Calculated properties

- BaCaO6Sn2 in Imm2, no. 44: rigid-ion Morse (force field) conventional cell volume 267.2 Å³, number of atoms in the cell 20
- MgS5Zn4 in Cmc2_1, no. 36: r2SCAN+rVV10 conventional cell volume (40 atoms) 798.8 Å³, volume per atom 19.97 Å³
- MgS4SnTl2 in I-42m, no. 121: PBEsol conventional cell volume (16 atoms) 389.4 Å³
- AlB2-type VB2 in P6/mmm: B3LYP conventional cell volume (Z = 1) 23.43 Å³
- MgPt2Y in Fm-3m, no. 225: r2SCAN+SOC conventional cell volume 298.2 Å³, number of formula units Z 4, volume per atom 18.64 Å³
- AlIn3N3P in P3m1, no. 156: HISS conventional cell volume 129.2 Å³, number of formula units Z 1
- GaLuSb in Imma, no. 74: PBE conventional cell volume (Z = 4) 295.7 Å³
- CuO11P4 in P-1, no. 2: r2SCAN+U conventional cell volume (64 atoms) 790.4 Å³
- KBaY(BO3)2 in R3m: r²SCAN conventional cell volume (hexagonal axes) 453.4 Å³, number of atoms in the cell 33
- AlCdCuTe3 in I-42d, no. 122: r2SCAN+rVV10 conventional cell volume (Z = 8) 1410 Å³, volume per atom 29.37 Å³
- Cu3Au-type Ni3Pt: rev-vdW-DF2 conventional cell volume (Z = 1) 47.82 Å³
- N3SmW in Pna2_1, no. 33: r²SCAN conventional cell volume (Z = 4) 248.2 Å³, volume per atom 12.41 Å³